Computed values

Zr₆Pt₇Al₁₆ (Fm3̄m, No. 225) was studied in r²SCAN, where its unscreened plasma energy of free electrons equals 2.73 eV, its sunlight absorbed by an opaque piece equals 49 %, its daylight through a 10 nm film equals 21 % and its mean interband ε2 from 800 to 2500 nm equals 22. Y₂Pt₆ZnB (R3̄m, No. 166) was studied in r²SCAN, where its states at the Fermi level equals 0.34 per eV per atom. BaSc₂Mg (Fm3̄m, No. 225) was studied in AM05+SOC, where its density of states within about 0.2 eV of the Fermi level equals 2.150 states/eV per atom and its mean Fermi velocity equals 1.442 10⁵ m/s. Within r²SCAN, Sc₃AlO₆ (Cmc2₁, No. 36) is found to have a rms displacement along one axis at 0 K (Sc) of 0.041 Å, a rms displacement along one axis at 0 K (Al) of 0.043 Å and a rms displacement along one axis at 0 K (O) of 0.053 Å. LaRh2GaP (P4/nmm) was studied in r²SCAN, where its field gradient Vzz (La) equals 5.71 ×10²¹ V/m², its field gradient's asymmetry (La) equals 0.00, its quadrupole coupling size (La) equals 28.5 MHz, its highest NQR line (La) equals 6.10 MHz, its field gradient Vzz (Ga) equals -3.06 ×10²¹ V/m² and its field gradient's asymmetry (Ga) equals 0.00. Within r2SCAN+rVV10, a random alloy of Pb0.867Sn0.133Se (Fm-3m) is found to have a volume of 28.7 Å³ per atom. A free-standing 2D crystal of CoCl₃ (R3̄, No. 148) (3 monolayers) was studied in r2SCAN+rVV10, where its cleavage energy equals 0.25 J/m². La₂Au₆Ga (P3̄m1, No. 164) was studied in r²SCAN, where its formation energy equals -0.70 eV per atom.